Simulation summary

BF6P (space group P2_1) by r2SCAN+rVV10 -> net spin moment 0.00 μB per atom
MoAlSr2O6 (space group I4/mmm) by r2SCAN+U -> net spin moment 0.00 μB per atom
Pt12Pd3Cr (space group P4/mmm) by r2SCAN meta-GGA -> absolute local spin moment on Cr including SOC 3.05 μB
Heusler alloy TiRu2Ge by r2SCAN meta-GGA -> average second-order on-site IFC of Ru atoms 236 N/m, average second-order on-site IFC of Ti atoms 198 N/m, average second-order on-site IFC of Ge atoms 166 N/m